r²SCAN run on NaLuS2 [R-3m] finished: shear modulus = 37 GPa, E-modulus = 89 GPa
rev-vdW-DF2 run on Au5Sn [R32] finished: calculated VBM–CBM gap = 0.00 eV [expt.: band gap = 0 eV (a metal, no gap)]
r2SCAN+rVV10 run on delafossite palladium cobaltate finished: ΔEf = -1.11 eV per atom
GGA-PBEsol run on FeSi-type PdAl finished: density of states N(E) averaged over approximately EF ± 0.2 eV = 0.266 states/eV per atom, modulus of rigidity (Hill average) = 71.63 GPa, aggregate Young's modulus Y (VRH) = 188.0 GPa, second-order elastic constant C11 = 270.2 GPa, second-order elastic constant C12 = 115.3 GPa, second-order elastic constant C44 = 68.01 GPa
r²SCAN run on Ni3AlC [#221] finished: net magnetization = 0.00 μB per atom
PET-OMat-S+D3(BJ) (machine-learned potential) run on Bi2Sb2SeTe5 [#6], 2D sheet, 1 layer finished: energy of cleavage = 0.39 J/m2
r²SCAN run on CeZr4N5 [#166] finished: calculated VBM–CBM gap = 0.00 eV
r²SCAN run on Ru2AlSi [#123], 1 + 1 superlattice finished: incompressibility = 252 GPa
PET-OMAD-S (machine-learned potential) run on AlGa2P2As [#119] finished: second-order elastic constant C44 = 55.77 GPa, νH = 0.263, Vickers hardness (empirical model) = 6.379 GPa, longitudinal sound speed in the polycrystalline material = 5.736 km s⁻¹, speed of sound (shear waves, polycrystal) = 3.255 km s⁻¹, Debye temperature from elastic wave velocities = 390.2 K
GGA-PBE run on ZrTi2Nb6 [#139] finished: net magnetization = 0.00 μB per atom
GGA-PBEsol run on hcp zinc, +2.4% uniaxial strain along [11-20] finished: electron-phonon coupling strength λ = 0.442, electron mean free path at 300 K = 15.33 nm [expt.: unstrained Zn (hcp, P63/mmc): electron–phonon coupling constant = 0.38]
GGA-PBEsol run on Sc3MoAl3Ge2 [P-62m] finished: calculated density = 4.78 g/cm3, density of states at the Fermi energy = 0.63 per eV per atom
PBE+D3 run on sphalerite-type cadmium telluride, at 4 GPa finished: CBM effective mass = 0.08 m_e [expt.: CdTe (zincblende, F-43m) at ambient pressure: electron mass = 0.096 m_e (298 K)]
r²SCAN run on NaAlMoO5 [Cc] finished: V/N = 12.5 Å3/atom
HSE06 with spin-orbit coupling run on Tl3VSe4 [#217] finished: calculated VBM–CBM gap = 2.23 eV
vdW-DF-C09 run on Ti2CSn MAX phase (remark: doubtful: it includes the strain energy of another functional's geometry) finished: ΔEf = -0.85 eV per atom